DFT results

crystal; symmetry; case; theory; remark; result
BaBi2O6; Fddd; -; DFT (r2SCAN); -; "rms displacement of O along the a axis at 298 K 0.116 Å; rms displacement of O along the b axis at 298 K 0.127 Å; u_rms of O along c at 298 K 0.119 Å"
Y3PtAg2; P4/mmm; -; HSEsol; -; calculated E_gap 0.00 eV
Sn3O4; P21/c; electrons; HSE06 + spin-orbit coupling; -; "thermopower at 900 K for a doping level of 1e+18 cm⁻³ -626 μV K⁻¹; thermopower at 900 K for a doping level of 1e+19 cm⁻³ -428 μV K⁻¹; thermopower at 900 K for a doping level of 1e+20 cm⁻³ -235 μV K⁻¹; thermopower at 900 K for a doping level of 1e+21 cm⁻³ -76 μV K⁻¹"
F-43m NbRuSb(110)/F-43m TiNiSn(110) junction; -; -; r²SCAN+rVV10 with HSE06 band edges; -; "ΔEv (NbRuSb relative to TiNiSn) 0.06 eV; ΔEc (NbRuSb relative to TiNiSn) 0.46 eV"
ordered Sc0.5In0.5N; I4_1/amd; 7.5 GPa; PET-MAD-S 1.6 (machine-learned potential); -; volume per atom 11.5 Å³ per atom
orthorhombic cadmium orthostannate; -; -; DFT-PBEsol; -; enthalpy of formation -1.39 eV/atom
amorphous HfO2; -; C on the O site; hybrid DFT (HSE06); "this method failed its lab check; a learned potential made the glass; often metastable"; site-to-site standard deviation of the ε(+1/-1) transition level relative to the valence band maximum 0.27 eV
CeSH; P6_3/mmc; -; DFT (LDA); -; "DOS within ~0.2 eV of EF 2.103 states/eV per atom; spin polarization P close to the Fermi level 79.28 %; maximum atom-resolved spin moment 0.799 μB"